According to PET-OMat-S (machine-learned potential), monoclinic MoB₃ in C2/m has a cell volume (16 atoms) of 137.7 Å³.
According to r2SCAN+rVV10, rhombohedral BiSn₂Ga in R3m has a cell volume (hexagonal axes) of 400.7 Å³ and a number of atoms in the cell of 12.